Within GGA-PBE, Cl2 Cr1 O2 [Fmm2] is found to have a unit-cell volume (Z = 4) of 659.2 Å³ and a volume per atom of 32.96 Å³.

Within r²SCAN, B2 Pd8 Sb1 [C2/m] is found to have a volume of the unit cell (22 atoms) of 308.0 Å³.

Within MACE-MPA-0 (machine-learned potential), Cl6 In1 Li2 Na1 [R3] is found to have a unit cell volume (hexagonal axes) of 685.4 Å³, a number of atoms in the cell of 30 and a volume per atom of 22.85 Å³.

As1 Ba1 Mn1 P1 [I4/mmm] was studied in GGA-PBEsol, where its conventional cell volume (Z = 4) equals 354.5 Å³.

Al2 Co2 Cu1 Ir1 [P-4m2] was studied in GGA-PBEsol, where its cell volume equals 180.4 Å³ and its number of formula units Z equals 2.

Within vdW-DF2, K1 Li1 S1 [F-43m] is found to have a unit cell volume (12 atoms) of 326.8 Å³.

Within r²SCAN, Ba2 Bi1 Ge2 [P6_3/mmc] is found to have a unit cell volume (Z = 2) of 335.9 Å³ and a volume per atom of 33.59 Å³.

Within LDA, ordered In0.4Ga0.6As [I-4m2] is found to have a cell volume V of 486.3 Å³, a number of atoms in the cell of 20 and a volume per atom of 24.31 Å³.

Within optB86b-vdW, Mg1 Sr2 Zn1 [Fm-3m] is found to have a unit cell volume of 512.4 Å³ and a number of formula units Z of 4.

Within r2SCAN+D3(BJ), Hf1 Se8 Ta1 Ti1 Zr1 [Cm] is found to have a conventional cell volume of 565.8 Å³, a number of formula units Z of 2 and a volume per atom of 23.57 Å³.

LiCeRh2P2 [P-3m1] was studied in r²SCAN, where its unit cell volume equals 94.14 Å³, its number of formula units Z equals 1 and its volume per atom equals 15.69 Å³.

Within GGA-PBE, Au [Im-3m] is found to have a volume of the unit cell (2 atoms) of 36.01 Å³.

In1 Se3 Y4 [R-3m] was studied in r²SCAN, where its volume of the unit cell (hexagonal axes) equals 607.4 Å³ and its number of formula units Z equals 3.

Ga2AlP2Sb [P3m1] was studied in GGA-PBE, where its unit cell volume equals 143.2 Å³ and its number of formula units Z equals 1.

wolframite-type InVO4 [P2/c] was studied in HSE, where its cell volume equals 130.9 Å³ and its number of atoms in the cell equals 12.

Within GGA-PBE, Ga1 P1 is found to have a unit-cell volume (8 atoms) of 167.0 Å³.

Mo5 Si3 [P6_3/mcm] was studied in r²SCAN, where its unit-cell volume equals 230.9 Å³ and its number of atoms in the cell equals 16.

ordered ZrW0.5Mo1.5 [R-3m] was studied in rev-vdW-DF2, where its cell volume (hexagonal axes, 18 atoms) equals 326.3 Å³.

CrB-type YbSi [Cmcm] was studied in r2SCAN+rVV10, where its cell volume (Z = 4) equals 171.8 Å³.

Within GGA-PBEsol, Li7 O6 Zr1 [R3] is found to have a cell volume (hexagonal axes, Z = 3) of 404.4 Å³.

Within r²SCAN, In2 Sr1 Te6 W1 [P1] is found to have a unit cell volume of 1425 Å³, a number of atoms in the cell of 40 and a volume per atom of 35.62 Å³.

Within PET-OMat-S (machine-learned potential), Au1 Pt9 Sn2 [P4/mmm] is found to have a cell volume V (Z = 1) of 198.3 Å³ and a volume per atom of 16.52 Å³.

Within rSCAN, rock salt NbC is found to have a cell volume V (Z = 4) of 91.14 Å³.

Within r²SCAN, As1 Ga4 N2 Sb1 [Pmm2] is found to have a conventional cell volume (8 atoms) of 146.9 Å³.

Within SevenNet-l3i5 (machine-learned potential), Al2 As1 In1 P2 [P3m1] is found to have a unit cell volume of 140.2 Å³ and a number of atoms in the cell of 6.

Au1 K1 Rb1 Sb1 [P2_1/m] was studied in rev-vdW-DF2, where its cell volume V equals 280.6 Å³, its number of atoms in the cell equals 8 and its volume per atom equals 35.07 Å³.

Within rVV10, SnVS4 [R3m] is found to have a volume of the conventional unit cell (hexagonal axes) of 369.6 Å³ and a number of formula units Z of 3.

Within GGA-PBE, ordered SrZr0.5Ti0.5O3 [Fm-3m] is found to have a cell volume (40 atoms) of 537.5 Å³.

Mg5 S1 Te4 [I-4m2] was studied in PET-OMAD-S (machine-learned potential), where its unit cell volume equals 616.2 Å³, its number of formula units Z equals 2 and its volume per atom equals 30.81 Å³.

Within r2SCAN+D4, Ar1 Cu1 F1 [P4/nmm] is found to have a unit cell volume (6 atoms) of 130.4 Å³.

Within GGA-PBEsol, AuBiAsCl [R3m] is found to have a unit-cell volume (hexagonal axes, Z = 3) of 300.0 Å³.

Within r2SCAN+U, Cu1 La2 O4 [P2_1/c] is found to have a unit cell volume of 205.2 Å³ and a number of atoms in the cell of 14.